Computed values

Crystal, Space group, Theory, "Sizes of spin moments (with spin-orbit coupling, Eu) [μB]"
EuPaN2, R-3m, DFT-r2SCAN, 6.68